Calculated properties

P6 Si12 W1 (R-3) | r²SCAN | cell volume (hexagonal axes): 1121 Å³ | number of formula units Z: 3 | volume per atom: 19.67 Å³
m-HfO2 | HSE06 | volume of the conventional unit cell: 138.7 Å³ | number of formula units Z: 4